r2SCAN and r2SCAN+rVV10 gives C6H12Li2O12S2 in P-1 a total (electronic + ionic) dielectric constant of 5.0.